Calculated properties

According to r2SCAN, TiNbPt2 intermetallic [Cmmm] (remark: metallic, and in good metals electrons carry most of the heat) has a B/G ratio of 2.10, a longitudinal sound velocity of 5.15 km s⁻¹, a transverse elastic wave velocity vt of 2.78 km s⁻¹, an average sound speed v_avg of 3.10 km s⁻¹, a Debye characteristic temperature of 368 K and a κL,min of 0.95 W m⁻¹ K⁻¹.
According to r2SCAN+rVV10, the rubidium bismuth plutonium sulfide Rb2BiPuS4 [P2/m] has a calculated smallest direct gap of 1.08 eV and a calculated SOC-corrected band gap of 0.51 eV.
According to r2SCAN, Bi2MoO6 [Pbca] has an average Bader volume per Bi atom of 18.0 Å3, an average Bader volume per Mo atom of 8.5 Å3 and an average Bader volume per O atom of 12.7 Å3.
At the r2SCAN level, Hf2RuZn [Fm-3m] shows a formation energy per atom of -0.43 eV/atom.
According to PBEsol, CuAl3As2Se2 [P-4m2] has a mh* (harmonic average over directions) of 0.348 m0, a VRH shear modulus G of 33.48 GPa, an E_Hill of 87.07 GPa, an elastic tensor component C11 of 128.4 GPa and an elastic tensor component C12 of 34.03 GPa.
At the r2SCAN+rVV10 level, CaScSb [I4/mmm] (remark: metallic, and in good metals electrons carry most of the heat) shows a B/G ratio of 1.53, a longitudinal sound velocity of 4.90 km s⁻¹, a transverse elastic wave velocity vt of 2.90 km s⁻¹, an average sound speed v_avg of 3.21 km s⁻¹, a Debye characteristic temperature of 317 K and a κL,min of 0.66 W m⁻¹ K⁻¹.
According to HSE06, SrLiIn4Pd2 intermetallic [Immm] has a lowest Γ-point phonon frequency excluding acoustic modes (imaginary reported as negative) of 70.87 1/cm.
At the PBEsol level, TiPt5P [P4/mmm] shows a density of states within about 0.4 eV of the Fermi energy of 0.621 states/eV per atom.
At the r2SCAN+rVV10 level, Au(111)/CdBr2(0001) [4H polytype] (remark: this method failed a lab check: work of separation) shows a work per unit area to separate the interface into two free surfaces of 0.373 J m⁻².
According to HSE06, the magnesium beryllium selenide MgBe3Se4 [P-43m] has a formation energy per atom of -0.99 eV/atom.
At the r2SCAN level, Mg6InGa intermetallic [C2/m] shows a C11 of 73.4 GPa, a C12 of 31.7 GPa, a C13 of 29.4 GPa, a C22 of 72.8 GPa, a C23 of 32.2 GPa and a C33 of 75.3 GPa.
According to r2SCAN, ScNi2 on CdZnTe2(001) has an interfacial energy of 0.27 J m⁻².
At the GFN1-xTB (tight binding) level, Al8P7As [F-43m] shows a K0 of 69 GPa.
According to HSE06, F(O) in Na2Ba2UO2S4 [P-1] has a charge-state transition level (+/0) referenced to the VBM of 0.70 eV and a charge-state transition level (+/0) under the CBM of 1.86 eV.
At the r2SCAN level, HfZr2Fe2Pd2As4 [Pm] shows a magnetization M of 0.38 Bohr magnetons per atom.
According to PBEsol, CoPt7 intermetallic [I4/mmm] (under biaxial strain of +1.6% in the (001) plane, other dimensions fixed) has a calculated energy band gap of 0.00 eV.
According to r2SCAN+rVV10, PdSbSe4 [C2/m] has a ħω_p of 2.55 eV, a root-mean-square Fermi velocity of 3.04 ×10⁵ m/s, a ρλ of 24.1 ×10⁻¹⁶ Ω m², a lowest Drude plasma frequency of 2.21 eV, a maximum plasma frequency of 2.74 eV and a resistivity–mean free path product along the best axis of 20.7 ×10⁻¹⁶ Ω m².
According to r2SCAN, In5Ga2 [P4/mbm] has a ħω_p of 7.55 eV, a root-mean-square Fermi velocity of 11.0 ×10⁵ m/s, a ρλ of 10.0 ×10⁻¹⁶ Ω m², a lowest Drude plasma frequency of 7.38 eV, a maximum plasma frequency of 7.64 eV and a resistivity–mean free path product along the best axis of 9.98 ×10⁻¹⁶ Ω m².
At the r2SCAN+rVV10 level, Pt3Sn(111) on YOF(0001) (rhombohedral oxyfluoride structure) (remark: this method failed a lab check: a work of adhesion's change between two substrates) shows a reversible work per unit area to separate the interface into two free surfaces of 0.46 J m⁻², a work of adhesion (limited to the metal's work of cohesion) of 0.46 J m⁻² and a contact angle θ of 137 deg.
At the r2SCAN level, Va(Ga)× in Ca2Pd2Ga intermetallic [C2/c] (Ga-rich chemical potentials) shows an unrelaxed formation energy E_f of 2.44 eV and a ΔM_tot of 0.0 μ_B.
At the PBEsol level, CaScPt2Zn intermetallic [I-4m2] shows a formation energy per atom of -0.86 eV/atom.
At the PBEsol level, the (21-31) surface of Zr3Os3SiP2 [P-62m] shows a surface energy per unit area of 2.42 J m⁻².
At the PBEsol level, Cd3HfSe2Br6 [P21/c] shows a calculated Eg (direct) of 2.311 eV.
According to r2SCAN, TiTaMn2Ge2 [P-62m] has a modulus of elasticity in shear of 85 GPa and a Young's modulus of 212 GPa.
At the r2SCAN with spin–orbit coupling level, MoAlB MAB phase (remark: The undoped crystal's own electrons and holes change the coefficient by 10 μV/K or more up to 10²¹ per cm³ at 300 K, up to 10²¹ at 600 K and up to 10²¹ at 900 K, and the second set's often at heavier doping and lower temperature too. Those values, of which some even have their sign reversed, hang on the overlap, and on giving electrons and holes the same relaxation time. r2SCAN can close a real gap. HSE06 gives these bands no gap) shows an a-axis electrical conductivity per relaxation time σ/τ of the undoped material at 300 K of 330 ×10¹⁸ per Ω m s, an a-axis electrical conductivity per relaxation time σ/τ of the undoped material at 600 K of 320 ×10¹⁸ per Ω m s, an a-axis electrical conductivity per relaxation time σ/τ of the undoped material at 900 K of 330 ×10¹⁸ per Ω m s, a conductivity-to-relaxation-time ratio (undoped, b direction, 300 K) of 60 ×10¹⁸ per Ω m s, a conductivity-to-relaxation-time ratio (undoped, b direction, 600 K) of 61 ×10¹⁸ per Ω m s and a conductivity-to-relaxation-time ratio (undoped, b direction, 900 K) of 64 ×10¹⁸ per Ω m s.
According to PBEsol, YNi4Sn [Cmmm] (on the lattice of YNi4Ge) has a lowest Γ-point phonon frequency excluding acoustic modes (imaginary reported as negative) of 75.96 1/cm.
At the PBEsol level, Ba2AuCu intermetallic [R3m] shows a cell volume per atom of 36.0 Å3/atom.
At the MACE-MPA-0 (machine-learned potential) level, the lead niobium oxide PbNbO3 [Pm-3m] (constrained to the BaNbO3 lattice) shows a lowest Γ-point phonon frequency excluding acoustic modes (imaginary reported as negative) of -51.33 1/cm.
According to r2SCAN, LiBeN [P21/c] (at 300 K) has a frequency at 50% cumulative lattice thermal conductivity for 100 nm grains of 180 1/cm and a frequency at 90% cumulative lattice thermal conductivity for 100 nm grains of 493 1/cm.
At the r2SCAN+D3(BJ) level, Ga3Se2S [P3m1] (-0.75% biaxial strain parallel to (0001)) shows a cell volume per atom of 23.2 Å3/atom.
At the the study of doping limits (r2SCAN, against HSE06's band edges) level, CdZnGe2As4 [I-4] shows an n-type Fermi-level pinning position below the conduction band edge of -0.24 eV, a p-type Fermi-level pinning energy above the valence-band maximum of -0.11 eV and a larger of the n-type and p-type doping limits of -0.11 eV.
At the r2SCAN level, LaRhBiO6 [P312] shows a lowest Γ-point phonon frequency excluding acoustic modes (imaginary reported as negative) of 101.6 1/cm.